{"compound": "triclinic Al7P3As4", "space_group": "P1, No. 1", "system": "neutral interstitial H atom, 28-atom cell, from the pure elements", "method": "GGA-PBEsol", "E_f [eV]": 1.59}
{"compound": "Cu2InGaSeS3", "space_group": "P1", "method": "r²SCAN", "magnetic moment [μB per atom]": 0.00}
{"compound": "tetragonal Ta2Co2Pd", "space_group": "P4/mbm, No. 127", "method": "r²SCAN", "density of electronic states at εF [per eV per atom]": 0.42}
{"compound": "orthorhombic CaLu2S4", "space_group": "Pnma, No. 62", "method": "r²SCAN", "mean Bader charge on calcium atoms [e]": 1.54, "mean Bader charge on lutetium atoms [e]": 2.00, "mean Bader charge on sulfur atoms [e]": -1.39}
{"compound": "monoclinic ordered K1.5Na0.5SnO3", "space_group": "C2/m, No. 12", "method": "r²SCAN", "E_form [eV atom⁻¹]": -1.84}
{"compound": "TlSe-type TlInTe2", "method": "AMSET without the carriers' screening of phonons (r2SCAN's bands fitted to HSE06's, with spin-orbit coupling)", "μh (AMSET, 600 K) [cm2/V·s]": 16, "maximum p-type power factor at 600 K from AMSET [μW/(cm K²)]": 3.6, "Seebeck coefficient calculated with AMSET at 600 K and a hole concentration of 10¹⁹ cm⁻³ [μV/K]": 298, "dimensionless figure of merit at 600 K, optimized over hole concentration, for an assumed phonon thermal conductivity": 0.19, "hole drift mobility along the second-best axis at T = 600 K from AMSET [cm2/V·s]": 22, "intrinsic hole–polar-phonon scattering rate at 600 K [per ps]": 238.0}
{"compound": "monoclinic Fe(BF4)F(1 1 0)", "space_group": "C2/c, No. 15", "system": "outermost layer F, subsurface BF, from the bulk band edges", "method": "HSE", "surface IP [eV]": 7.97}
{"compound": "tetragonal SrMg2V2O8(1 1 0)", "space_group": "I41cd, No. 110", "system": "outermost layer a half layer of O, subsurface O (out of MgV2O4), MgV2O3 (out of MgV2O4), a half layer of O and O", "method": "r²SCAN", "occupied surface-state energy relative to the VBM [eV]": 1.61, "mean in-plane tensile surface stress [N/m]": 0.2}
{"compound": "B1 PbTe(1 1 0)", "system": "9.1 Å film", "method": "r2SCAN+rVV10", "surface IP [eV]": 4.95, "measured": "PbTe (Fm-3m): surface ionisation energy = 5 eV (sum of gap and electron affinity)"}
{"compound": "trigonal La2Pd6Au", "space_group": "P-3m1, No. 164", "method": "r²SCAN", "5d-projected local density of states at the Fermi level per eV per lanthanum atom": 0.22, "4f-projected local density of states at the Fermi level per eV per lanthanum atom": 0.025, "4d-projected local density of states at the Fermi level per eV per palladium atom": 0.13, "5d-projected local density of states at the Fermi level per eV per gold atom": 0.094}
{"compound": "AgSn4Te5", "space_group": "I4/mmm", "method": "r2SCAN+rVV10", "CIELAB lightness L*": 87, "a* value": 0.00, "CIELAB b* (+ yellow, − blue)": 1, "colour coordinate C* (CIELAB)": 1}
{"compound": "Pb3CdS4", "space_group": "P4/mmm", "method": "GGA-PBEsol", "volume per atom [Å3/atom]": 24.3}
{"compound": "triclinic RbHg2MnBr8", "space_group": "P-1, No. 2", "method": "r2SCAN+U+rVV10", "m*_DOS (electrons) [mₑ]": 1.3, "conduction band effective density of states Nc at room temperature [cm⁻³]": 3.7e+19, "spacing of the two lowest conduction bands in the spin channel of the CBM [eV]": 2.20, "energy separation to the opposite-spin conduction band minimum [eV]": 1.79, "hole effective mass mp* [mₑ]": 1.5, "hole DOS effective mass [mₑ]": 1.6}
{"compound": "monoclinic Ba2SiPo2S2", "space_group": "P21/m, No. 11", "method": "r2SCAN+rVV10", "barycentre of the filled part of the S 3p band referenced to the valence band edge Ev [eV]": -2.99}
{"compound": "HfTa16B4C15", "space_group": "P-3m1", "method": "r²SCAN", "ρ_calc [g/cc]": 14.04, "energy above the lowest-energy combination of other phases [meV atom⁻¹]": 10, "cohesive energy (E_coh) [eV atom⁻¹]": 8.29, "DOS(EF) [per eV per atom]": 0.28}
{"compound": "hexagonal ErOs2", "space_group": "P63/mmc, No. 194", "method": "r²SCAN", "E_form [eV atom⁻¹]": -0.41}
{"compound": "tetragonal Nb5Ni4As4", "space_group": "I4/m, No. 87", "method": "r²SCAN", "mean Bader charge on niobium atoms [e]": 0.94, "mean Bader charge on nickel atoms [e]": -0.12, "mean Bader charge on arsenic atoms [e]": -1.06}
{"compound": "triclinic NaCaFe2Cl8", "space_group": "P-1, No. 2", "method": "r2SCAN+U+rVV10", "convex hull distance ΔE_hull [meV atom⁻¹]": 119, "ρ_calc [g/cc]": 2.37}
{"compound": "cubic GdB12", "space_group": "Fm-3m, No. 225", "method": "r²SCAN", "CIELAB lightness L*": 65, "a* value": -1, "CIELAB b* (+ yellow, − blue)": -9, "colour coordinate C* (CIELAB)": 9}
{"compound": "orthorhombic NaAuNpSe3", "space_group": "Cmcm, No. 63", "method": "r2SCAN+rVV10", "absolute difference between majority- and minority-spin VBM energies [eV]": 0.07, "energy separation between the spin-up and spin-down conduction band minima [eV]": 0.83}
{"compound": "tetragonal Ca5Si3(1 0 1)", "space_group": "I4/mcm, No. 140", "system": "outermost layer a half layer of Ca, subsurface Ca and Si", "method": "r²SCAN", "vacuum work function [eV]": 2.98}
{"compound": "orthorhombic Rb2LiGeBr5", "space_group": "Cmc21, No. 36", "method": "r2SCAN+SOC", "r2SCAN band gap with spin-orbit coupling [eV]": 2.69}
{"compound": "rhombohedral In6MoO12", "space_group": "R-3, No. 148", "system": "Mo monovacancy", "method": "r2SCAN with HSE06 band edges", "(4+/3+) CTL above the VBM [eV]": 1.45, "(4+/3+) CTL below the CBM [eV]": 2.21, "(-/2-) CTL above the VBM [eV]": 2.11, "(-/2-) CTL below the CBM [eV]": 1.56, "(2-/6-) CTL above the VBM [eV]": 2.23, "(2-/6-) CTL below the CBM [eV]": 1.44}
{"compound": "hexagonal BaLaS2", "space_group": "P63/mmc, No. 194", "method": "r2SCAN+rVV10", "occupied S 3p band centre relative to EF [eV]": -4.23}